DFT results

InAlTe3 (Cc) by derived from a calculation of masses (PBEsol's bands fitted to HSE06's, with spin-orbit coupling) → HSE06-calculated limited DOS effective mass of electrons 0.51 m_0